intermetallic W$_{3}$Mn (Cmmm, no. 65) / r²SCAN / volume of the unit cell 121.1 Å³ / number of formula units Z 2
dysprosium aluminum silicide (Dy$_{2}$Al$_{3}$Si$_{2}$) (C2/m, no. 12) / r²SCAN / volume of the unit cell (14 atoms) 264.2 Å³ / volume per atom 18.87 Å³
lithium copper oxide (Li$_{3}$CuO$_{3}$) (P4$_{2}$/mnm, no. 136) / r²SCAN / volume of the unit cell 267.1 Å³ / number of atoms in the cell 28
SnCuO2 (P4mm) / LDA / volume of the unit cell (4 atoms) 57.68 Å³ / volume per atom 14.42 Å³
zinc-blende ZnS / r²SCAN / volume of the unit cell 156.6 Å³ / number of atoms in the cell 8 / volume per atom 19.57 Å³
ruthenium titanium vanadium oxide (RuTiV$_{2}$O$_{8}$) (Imm2, no. 44) / LDA / volume of the unit cell 233.3 Å³ / number of atoms in the cell 24 / volume per atom 9.722 Å³
ordered Ta$_{0.5}$Nb$_{0.5}$N (Fdd2, no. 43) / PBEsol / volume of the unit cell 680.6 Å³ / number of atoms in the cell 64 / volume per atom 10.63 Å³
yttrium hafnium oxide (Y$_{15}$HfO$_{24}$) (C2, no. 5) / r²SCAN / volume of the unit cell 1184 Å³ / number of atoms in the cell 80